Nb16Ba3O23 (#65) by r²SCAN => electronic density of states at the Fermi level N(E_F) 0.17 per eV per atom
Pt4Pd2Mg (#12) by r²SCAN => electronic density of states at the Fermi level N(E_F) 1.10 per eV per atom
W3VNb4 (#47) by r²SCAN => electronic density of states at the Fermi level N(E_F) 0.83 per eV per atom
ZnAu2Ba (#62) by r²SCAN => electronic density of states at the Fermi level N(E_F) 0.43 per eV per atom
Al4Pt3PdY2 (#115) by r²SCAN => electronic density of states at the Fermi level N(E_F) 0.70 per eV per atom
Ni5B3 (I4/mcm) by r²SCAN => electronic density of states at the Fermi level N(E_F) 0.45 per eV per atom
Ni3Ti4Sc2N3 (#15) by r²SCAN => electronic density of states at the Fermi level N(E_F) 0.60 per eV per atom
CrNb3Se6 (P6322) by r²SCAN => electronic density of states at the Fermi level N(E_F) 0.23 per eV per atom
Rh5Ta2Hf (#55) by r²SCAN => electronic density of states at the Fermi level N(E_F) 0.76 per eV per atom
Fe2Y3Ge7 (#65) by r²SCAN => electronic density of states at the Fermi level N(E_F) 0.49 per eV per atom
Ga2Ag4MgCa (#166) by r²SCAN => electronic density of states at the Fermi level N(E_F) 0.32 per eV per atom
BiAgCa (#194) by r2SCAN+rVV10 => electronic density of states at the Fermi level N(E_F) 0.039 per eV per atom
ZnAu3Ti (#12) by r²SCAN => electronic density of states at the Fermi level N(E_F) 0.40 per eV per atom
Lu2Ba3O7 (#139) by r²SCAN => electronic density of states at the Fermi level N(E_F) 0.33 per eV per atom
AlGa4Mg3 (#51) by r²SCAN => electronic density of states at the Fermi level N(E_F) 0.37 per eV per atom
CaAu5Al2 (Immm) by r²SCAN => electronic density of states at the Fermi level N(E_F) 0.31 per eV per atom